Simulation summary

At the DFT-r2SCAN level, YPd3As2 (yttrium palladium arsenide) in C2/m, No. 12 shows an E_above_hull of 9 meV/atom, a crystal binding energy relative to isolated atoms of 4.54 eV per atom, a density of states at the Fermi energy of 0.42 per eV per atom, a bare linear specific-heat coefficient γb of 5.88 mJ/(mol K²) and a crystal density of 8.70 g cm⁻³.